DFT results

HSE06 on a learned potential's paths predicts that V_O migration in lutetium tin oxide Lu₂Sn₂O₇ (Fd-3m) (ion charge: -2, path: the easiest) has an activation barrier for hopping of 0.73 eV.
r2SCAN meta-GGA predicts that H migration by the interstitial mechanism in SrTiO3 (tetragonal, charge +1) (remark: this method missed its lab check) has an Em (3D) of 0.34 eV.
r2SCAN on a learned potential's paths predicts that O migration by the vacancy mechanism in BaNb4O6 (P4/mmm) (path: the easiest) has an activation barrier for hopping of 2.21 eV.
r2SCAN on a learned potential's paths predicts that V_Ba migration in ThCr2Si2-type Rh₂BaAs₂ (path: the easiest) has an activation barrier for hopping of 1.37 eV.
CCSD(T) embedded in RPA+ gives interstitial Al (Alᵢ) diffusion in gallium nitride GaN (3+ charge state) (remark: this method missed its lab check) an E_mig (within the (0 0 1) plane) of 1.35 eV.
r2SCAN meta-GGA gives interstitial Li (Liᵢ) diffusion in Si (1+ charge state) an Em (3D) of 0.65 eV.
RPA+ on HSE06's orbitals gives interstitial N (Nᵢ) diffusion in θ-Al₂O₃ (1- charge state) (remark: this method missed its lab check) a migration energy Em parallel to [0 1 0] of 0.95 eV.
r2SCAN meta-GGA gives interstitial P (Pᵢ) diffusion in zinc telluride ZnTe (1+ charge state) (remark: this method missed its lab check) an Em (3D) of 0.79 eV.